DFT results

Within r²SCAN+rVV10, tetragonal Li2InAlS4 (I-4, tetragonal) is found to have a volume of the conventional unit cell of 335.5 Å³ and a number of formula units Z of 2.

Within r2SCAN meta-GGA, LiAlTe2 (I-42d) is found to have a cell volume (16 atoms) of 481.8 Å³.

Within r2SCAN meta-GGA, orthorhombic VAlB (Cmcm, orthorhombic) is found to have a unit cell volume of 129.8 Å³ and a number of formula units Z of 4.

orthorhombic Cu9O2 (Immm, orthorhombic) was studied in r2SCAN meta-GGA, where its cell volume V equals 511.7 Å³ and its number of formula units Z equals 4.

monoclinic Ba4MnIr4Cu (P2/m, monoclinic) was studied in r2SCAN meta-GGA, where its unit cell volume (Z = 1) equals 331.3 Å³.

monoclinic YHfF7 (P21, monoclinic) was studied in r2SCAN meta-GGA, where its unit cell volume equals 276.3 Å³ and its number of atoms in the cell equals 18.

tetragonal Ru8Ge (I4/mmm, tetragonal) was studied in optB86b-vdW, where its unit cell volume equals 247.4 Å³ and its number of atoms in the cell equals 18.

Within r2SCAN meta-GGA, Nd3Tl (Pm-3m) is found to have a unit cell volume (Z = 1) of 124.1 Å³ and a volume per atom of 31.02 Å³.

Within r²SCAN+rVV10, orthorhombic YBiO2Br2 (Pmma, orthorhombic) is found to have a unit cell volume of 245.5 Å³ and a number of atoms in the cell of 12.

trigonal RuAgCu2 (P3m1, trigonal) was studied in PET-OMat-S (machine-learned potential), where its volume of the unit cell (Z = 1) equals 55.68 Å³ and its volume per atom equals 13.92 Å³.

cubic Cs2CdSnI6 (Fm-3m, cubic) was studied in r²SCAN+rVV10, where its unit cell volume equals 1760 Å³, its number of atoms in the cell equals 40 and its volume per atom equals 44.00 Å³.

Within MEAM (force field), CoNi7 (Fm-3m) is found to have a volume of the unit cell (32 atoms) of 350.5 Å³.